First-principles data

SbO2F (space group Cc) / r2SCAN meta-GGA / highest LO frequency of the IR-active modes 919 cm⁻¹
Ga₂YZn₄ (space group #65) / r2SCAN meta-GGA / C11 147 GPa / C12 61.0 GPa / C13 51.9 GPa / C22 136 GPa / C23 61.0 GPa / C33 144 GPa
Zr2Pt2GaSb (space group I-42d), O on Sb's site / HSE06 hybrid DFT / (2−/−) thermodynamic transition level above the valence band edge 1.01 eV / (2−/−) thermodynamic transition level below the conduction band edge 0.39 eV / (3−/2−) thermodynamic transition level above the valence band edge 1.15 eV / (3−/2−) thermodynamic transition level below the conduction band edge 0.25 eV
Ni₇Pd₂Y₃ (space group #166) / r2SCAN meta-GGA / orbital-resolved DOS at EF for Y 4d (eV⁻¹ per Y atom) 0.53 / orbital-resolved DOS at EF for Ni 3d (eV⁻¹ per Ni atom) 0.87 / orbital-resolved DOS at EF for Pd 4d (eV⁻¹ per Pd atom) 0.26
IrMoSiV (space group #216) / r2SCAN meta-GGA / orbital-resolved DOS at EF for V 3d (eV⁻¹ per V atom) 0.35 / orbital-resolved DOS at EF for Mo 4d (eV⁻¹ per Mo atom) 0.30 / orbital-resolved DOS at EF for Ir 5d (eV⁻¹ per Ir atom) 0.23 / orbital-resolved DOS at EF for Si 3p (eV⁻¹ per Si atom) 0.022
PtS₂ (space group #166), hole carriers / r2SCAN + SOC (remark: The undoped crystal's own electrons and holes change the coefficient by 10 μV/K or more up to 10¹⁸ per cm³ at 900 K, and the second set's often at heavier doping and lower temperature too. Those values hang on the gap, and on giving electrons and holes the same relaxation time. r2SCAN usually makes a gap too narrow. HSE06 gives these bands a gap of 2.11 eV) / S (600 K, doping 1e+18 cm⁻³) 821 μV K⁻¹ / S (600 K, doping 1e+19 cm⁻³) 623 μV K⁻¹ / S (600 K, doping 1e+20 cm⁻³) 424 μV K⁻¹ / S (600 K, doping 1e+21 cm⁻³) 224 μV K⁻¹
Ca₂N₂Se (space group #2) / r2SCAN meta-GGA / bulk modulus K 59 GPa
Ba₅Sb₄Sr (space group #12) / r2SCAN+rVV10 / calculated Eg (with SOC) 0.00 eV
K3Na2LiTeO6 (space group Cc) / r2SCAN meta-GGA / refractive index for light polarized at θ = 38° from z and φ = 180° from x 1.654 / refractive index for light polarized at θ = 52° from z and φ = 0° from x 1.674 / refractive index for polarisation parallel to the b-axis 1.687
FeMgPtRh(110) surface (space group #216), t_film = 6.4 Å / r2SCAN meta-GGA / E_vac − EF 4.48 eV
Gd₄Se₃Sn (space group #139) / r2SCAN+rVV10 / D(EF) with spin-orbit interaction 0.39 per eV per atom
Mg2Ru5AlP2 (space group P4/mbm) / r2SCAN meta-GGA / closest Ru–P contact distance 2.26 Å / closest Ru–Al contact distance 2.60 Å / closest Mg–P contact distance 2.69 Å
NpS₄Tl₅ (space group #12) / r2SCAN+rVV10 / orbital-resolved DOS at EF for Tl 6s (eV⁻¹ per Tl atom) 0.012 / orbital-resolved DOS at EF for Tl 6p (eV⁻¹ per Tl atom) 0.15 / orbital-resolved DOS at EF for Np 6d (eV⁻¹ per Np atom) 0.032 / orbital-resolved DOS at EF for Np 5f (eV⁻¹ per Np atom) 0.76 / orbital-resolved DOS at EF for S 3p (eV⁻¹ per S atom) 0.052
Ag₂MgSe₄Sn (space group #121), CB electrons / r2SCAN + SOC (remark: The undoped crystal's own electrons and holes change the coefficient by 10 μV/K or more up to 10¹⁸ per cm³ at 600 K and up to 10¹⁹ at 900 K, and the second set's often at heavier doping and lower temperature too. Those values hang on the gap, and on giving electrons and holes the same relaxation time. r2SCAN usually makes a gap too narrow. HSE06 gives these bands a gap of 0.97 eV) / S (900 K, doping 1e+18 cm⁻³) -197 μV K⁻¹ / S (900 K, doping 1e+19 cm⁻³) -190 μV K⁻¹ / S (900 K, doping 1e+20 cm⁻³) -89 μV K⁻¹
Zr2Nb2C3 (space group C2/m), C 1s core level, reference: graphite, in space group 194 / r2SCAN meta-GGA / Fermi-referenced EB 282.18 eV / core-level binding energy shift -2.22 eV / initial-state contribution to the core-level shift -0.96 eV / screening contribution to ΔEB -1.26 eV
Zr3NiIr2Zn2Al (space group Amm2) / r2SCAN meta-GGA / absorption cross section per particle volume (C_abs/V) for a small sphere immersed in water, 400 to 700 nm 13 μm²/μm³ / absorption cross section per particle volume (C_abs/V) for a small sphere immersed in water, 700 to 1350 nm 5.3 μm²/μm³
AsO₄Sc (space group #63) / r2SCAN meta-GGA / mean atomic volume 12.8 Å^3/atom
GaS (space group Pnnm), +1% uniaxial strain along [100] / r2SCAN meta-GGA / minimum optical phonon frequency ω_min at the Γ point (imaginary modes negative) 67.73 cm⁻¹ / one-third of the trace of the high-frequency dielectric tensor 6.319 / long-wavelength index of refraction (isotropic average) 2.514; vs experiment: unstrained GaS (P63/mmc): refractive index 2.715 (at 633 nm); unstrained GaS (hexagonal, P63/mmc): electronic permittivity 5.3 (along c)
P63/mmc Tc(0001) on Cmc21 Zn2PN3(100) / r2SCAN+rVV10 / d_min (film–substrate) 2.23 Å / potential step due to the interface dipole 0.706 eV
B₂Mg₂Rh₅Zn (space group #127), neutral boron vacancy defect (VB), B-rich / r2SCAN meta-GGA / unrelaxed E_form 2.37 eV / change in total magnetization 0.0 μ_B
F₆FeLi (space group #102) / r2SCAN+U / pressure coefficient of the band gap dE_g/dP -2.7 meV/GPa / calculated band gap volume deformation potential 0.08 eV / calculated direct band gap deformation potential ∂Eg,dir/∂ln V 0.82 eV / logarithmic volume derivative of the magnetic moment 0.06 / bulk modulus under hydrostatic loading 28.9 GPa
GeSc₃Se₂ (space group #71), uniaxial ε_[100] = +3%, ε⊥ = 0 / HSE06 hybrid DFT / calculated Eg 0.00 eV
Co5Ni4 (space group I4/mmm) / r2SCAN + SOC / magnetocrystalline anisotropy constant 0.33 MJ/m³ / E_MAE 0.022 meV per magnetic atom / anisotropy field 0.58 T / magnetic hardness parameter κ 0.45 / upper bound on (BH)_max 395 kJ/m³ / spin-only magnetisation 1.44 T
As₂Be₂Ca (space group #164) / r2SCAN meta-GGA (remark: without LO-TO splitting) / highest phonon wavenumber at q = 0 (without LO–TO splitting) 476 cm⁻¹